We ran r2SCAN+U on Ba4SrMo3O12 (Immm) and found that its field gradient Vzz (Ba) is 6.89 ×10²¹ V/m², its field gradient's asymmetry (Ba) is 0.29, its quadrupole coupling size (Ba) is 39.3 MHz, its highest NQR line (Ba) is 19.9 MHz, its field gradient Vzz (Sr) is -4.62 ×10²¹ V/m² and its field gradient's asymmetry (Sr) is 0.49.
We ran r2SCAN meta-GGA on NaLi6BiO6 (R-3m) and found that its field gradient Vzz (Na) is -0.24 ×10²¹ V/m², its field gradient's asymmetry (Na) is 0.00, its quadrupole coupling size (Na) is 0.614 MHz, its highest NQR line (Na) is 0.307 MHz, its field gradient Vzz (Li) is 0.187 ×10²¹ V/m² and its field gradient's asymmetry (Li) is 0.15.
When HgGeF6 (R-3, no. 148) is calculated with PET-MAD-S 1.6 (machine-learned potential), the shear modulus (Hill average) is 11.21 GPa, the Young's modulus (Hill average) is 29.71 GPa, the elastic constant C11 is 43.05 GPa, the elastic constant C12 is 12.36 GPa, the elastic constant C13 is 24.57 GPa and the elastic constant C33 is 53.47 GPa.
We ran r2SCAN meta-GGA on MgTi4 (Immm, no. 71) and found that its formation energy is 0.10 eV per atom.
When GeSSe (P2_1/m, no. 11) is calculated with r2SCAN+rVV10, the volume is 21.5 Å³ per atom.
When Be on Al's site next to Ge on Al's site in wurtzite AlN (P63mc) is calculated with r2SCAN meta-GGA, the binding energy (positive if they attract) (Be_Al(0) + Ge_Al(+1) → Be_Al–Ge_Al(+1)) is 0.10 eV, the binding energy (positive if they attract) (Be_Al(-1) + Ge_Al(+1) → Be_Al–Ge_Al(0)) is 0.65 eV and the binding energy (positive if they attract) (Be_Al(-1) + Ge_Al(-1) → Be_Al–Ge_Al(-2)) is -0.21 eV.
When chlorine at the oxygen position in Ti3W(PO4)6 (R3, no. 146) (Wyckoff 9b, (x, y, z) = (0.18, 0.72, 0.83)) is calculated with HSE06 hybrid DFT (remark: further charges may be stable), the transition level above valence band (+1/0) is 3.09 eV and the transition level below conduction band (+1/0) is 0.84 eV.
We ran r2SCAN+rVV10 on Ba2TiSeS3 (Immm, no. 71) and found that its elastic constant (C11) is 110 GPa, its elastic constant (C12) is 34.0 GPa, its elastic constant (C13) is 40.7 GPa, its elastic constant (C22) is 111 GPa, its elastic constant (C23) is 31.0 GPa and its elastic constant (C33) is 117 GPa.
When RuAsTe (P2_1/c, no. 14) is calculated with r2SCAN meta-GGA, the static dielectric constant is 25.6.
We ran r2SCAN+rVV10 on KAg2Cl3 (P-3m1, no. 164) and found that its volume is 23.3 Å³ per atom.
When holes in Li8N2Se (I4_1md, no. 109) is calculated with HSE06 + spin-orbit coupling, the Seebeck coefficient at 600 K (doping 1e+18 per cm³) is 828 μV/K, the Seebeck coefficient at 600 K (doping 1e+19 per cm³) is 630 μV/K, the Seebeck coefficient at 600 K (doping 1e+20 per cm³) is 432 μV/K and the Seebeck coefficient at 600 K (doping 1e+21 per cm³) is 238 μV/K.
When antimony at the germanium position (9-fold site) in Pd3Ni4Ge4 (Imm2, no. 44) (1 in every 12 substituted) is calculated with rev-vdW-DF2, the density of states within about 0.4 eV of the Fermi level is 0.436 states/eV per atom.
When Ag2CuFeF7 (C2/c, no. 15) is calculated with r2SCAN+U, the bulk modulus is 72 GPa.
When Ba2TiO3(TeO3) (R3) is calculated with r2SCAN meta-GGA, the bulk over shear modulus is 3.34, the longitudinal sound speed is 3.96 km/s, the transverse sound speed is 1.83 km/s, the mean sound speed is 2.07 km/s, the Debye temperature is 248 K and the minimum lattice thermal conductivity is 0.69 W/(m K).
When the cubic Mg2Ge (110)/orthorhombic BeAl2O4 (010) interface is calculated with r2SCAN+rVV10, the work of separation is 1.16 J/m², the shortest distance across is 1.97 Å and the interface dipole is 0.335 eV.
When Mg3Co2Al7 (C2/c) is calculated with r2SCAN meta-GGA, the field gradient Vzz (Co) is 1.62 ×10²¹ V/m², the field gradient's asymmetry (Co) is 0.23, the quadrupole coupling size (Co) is 16.4 MHz and the highest NQR line (Co) is 3.50 MHz.
When Rh2S3 (Pbcn, no. 60) is calculated with HSE06 hybrid DFT, the theoretical band gap is 1.15 eV. In experiments on it, the band gap is 0.8 eV (orthorhombic, thermal gap).
When elpasolite Rb2NaGaF6 is calculated with r2SCAN meta-GGA, the volume is 14.7 Å³ per atom.
We ran r2SCAN+rVV10 shifted to the HSE06 gap on Fr2AgCmBr6 (Fm-3m) and found that its refractive index at long wavelengths is 1.82, its electronic permittivity is 3.30, its refractive index at 589 nm is 1.85, its Abbe number is 37, its onset of direct absorption at 1 per μm is 5.04 eV and its theoretical onset above band gap is 0.95 eV.
We ran r2SCAN meta-GGA on LaNiGeSi2 (I4mm, no. 107) and found that its bulk modulus is 108 GPa.
When PtAg3Au4 (I4/mmm, no. 139) is calculated with r2SCAN meta-GGA, the states at the Fermi level is 0.28 per eV per atom.
When P-6m2 TaN(10-10) on F-43m InP(110) is calculated with r2SCAN+rVV10 with HSE06 band edges (remark: this method failed a lab check: a barrier's change between two metals on one substrate), the electron barrier is 0.850 eV and the hole barrier is 0.532 eV.
We ran r2SCAN + spin-orbit coupling on MnNiAl2 (P4/mmm, no. 123) and found that its orbital moments (spins along c, Ni) is 0.003 μB and its orbital moments (spins along a, Ni) is 0.000 μB.
When WMoSe3S (Pmn21) is calculated with r2SCAN+rVV10, the volume is 20.0 Å³ per atom.
We ran HSE06 hybrid DFT on Si 2p3/2 in FeB-type TiSi (Pnma, no. 62) and found that its binding energy from the Fermi level is 98.98 eV.
We ran r2SCAN with HSE06 band edges on interstitial In in Sr2In2O5 (C2/m) and found that its transition level above valence band (+1/0) is 3.01 eV and its transition level below conduction band (+1/0) is 0.02 eV.
When the rhombohedral Sb (01-15)/cubic Fe3Si (100) interface is calculated with r2SCAN+rVV10, the work of separation is 2.19 J/m², the shortest distance across is 2.53 Å and the contact potential is -0.115 eV.
We ran r2SCAN meta-GGA on a (001)-oriented surface of orthorhombic CaPbO3 (terminated by 2 O over O, from the bulk band edges) and found that its surface ionization energy is 6.21 eV.
We ran r2SCAN+rVV10 on C16H12FeN8 (C2/c, no. 15) and found that its electrons per atom (filled shells, Fe 3d) is 6.5, its band centre from the valence band top (filled shells, Fe 3d) is -1.17 eV, its electrons per atom (filled shells, C 2p) is 2.5, its band centre from the valence band top (filled shells, C 2p) is -5.95 eV, its electrons per atom (filled shells, N 2p) is 3.4 and its band centre from the valence band top (filled shells, N 2p) is -5.24 eV.
When the (010) surface of Y4MgS7 (Cm) is calculated with r2SCAN+rVV10, the surface energy is 1.21 J/m².
When YAlTe3 (P2_1/m, no. 11) is calculated with DFT (PBEsol), the volume is 34.4 Å³ per atom.
We ran r2SCAN meta-GGA on Ba4Pd3Zn (Pmm2) and found that its wavelength (dip in reflectance) is 420 nm and its reflectance (dip in reflectance) is 41 %.